Calculated properties

Q: What does r²SCAN give for MgCoFe2B in P4/mmm?
A: The conventional cell volume is 59.87 Å³, the number of atoms in the cell is 5 and the volume per atom is 11.97 Å³.

Task: estimate the r²SCAN result for Cl1 Cr1 O1 in Pmmn.
Answer: conventional cell volume 98.70 Å³, number of formula units Z 2 and volume per atom 16.45 Å³

Q: What does PBEsol+D3(BJ) give for Ba3 S1 Se2 in Immm?
A: The conventional cell volume is 396.4 Å³ and the number of formula units Z is 2.

Q: What does PET-OMAD-S (machine-learned potential) give for TiW2 in Fmmm?
A: The conventional cell volume is 188.2 Å³ and the number of formula units Z is 4.

Q: What does r2SCAN+U give for O4 Pa1 U1 in P4/mmm?
A: The conventional cell volume (Z = 1) is 82.26 Å³ and the volume per atom is 13.71 Å³.

Q: What does PET-OMat-S (machine-learned potential) give for Cu2ZnSnS4 in P-42c?
A: The conventional cell volume (Z = 2) is 325.4 Å³ and the volume per atom is 20.34 Å³.

Q: What does DFT-LDA give for H1 In1 Rb1 Sb1 in P3m1?
A: The conventional cell volume (4 atoms) is 109.4 Å³.

Q: What does TPSS give for simple hexagonal Sn?
A: The conventional cell volume is 27.63 Å³ and the number of atoms in the cell is 1.

Task: estimate the r²SCAN result for InGa5N3As3 in P3m1.
Answer: conventional cell volume (12 atoms) 209.0 Å³

Task: estimate the GGA-PBEsol result for Fe7 Nb6 in R-3m.
Answer: conventional cell volume (hexagonal axes) 525.7 Å³ and number of formula units Z 3

Q: What does r2SCAN+D4 give for Ag1 Cl4 Li1 in C2/c?
A: The conventional cell volume (24 atoms) is 539.0 Å³.

Task: estimate the r²SCAN result for Au3 H1 P4 Si4 in P3m1.
Answer: conventional cell volume (12 atoms) 231.4 Å³

Q: What does PET-OMat-S (machine-learned potential) give for As1 Cr1 Pd1 in P-62m?
A: The conventional cell volume (9 atoms) is 139.1 Å³.

Task: estimate the r²SCAN result for ScNi2B2C in I4/mmm.
Answer: conventional cell volume 120.0 Å³, number of formula units Z 2 and volume per atom 10.00 Å³

Q: What does HSE give for S5 Ta2 in Cmmm?
A: The conventional cell volume is 348.3 Å³, the number of atoms in the cell is 14 and the volume per atom is 24.88 Å³.

Task: estimate the DFT-LDA result for CSe2 in Cmce.
Answer: conventional cell volume (12 atoms) 294.2 Å³

Task: estimate the GGA-PBEsol result for In2 Sn1 Sr1 Zn1 in I4mm.
Answer: conventional cell volume 259.0 Å³ and number of atoms in the cell 10

Task: estimate the r2SCAN+rVV10 result for Bi2 N1 P1 in P-62m.
Answer: conventional cell volume (12 atoms) 305.5 Å³ and volume per atom 25.46 Å³

Q: What does GGA-PBEsol give for Ga1 O3 Sc1 in C2/m?
A: The conventional cell volume (20 atoms) is 218.9 Å³.

Task: estimate the GGA-PBEsol result for Zr4PtCu in P2/m.
Answer: conventional cell volume (6 atoms) 114.9 Å³ and volume per atom 19.14 Å³

Task: estimate the r²SCAN result for RaGe6N8 in Imm2.
Answer: conventional cell volume (30 atoms) 420.3 Å³ and volume per atom 14.01 Å³

Q: What does DFT-LDA give for Co2 Mg1 Si1 in Fm-3m?
A: The conventional cell volume (16 atoms) is 173.5 Å³.

Task: estimate the GGA-PBEsol result for Ge1 Ti1 Zr1 in P-62m.
Answer: conventional cell volume (9 atoms) 163.5 Å³ and volume per atom 18.16 Å³

Task: estimate the r²SCAN result for Mo1 Ni1 P8 in P-31c.
Answer: conventional cell volume (20 atoms) 295.0 Å³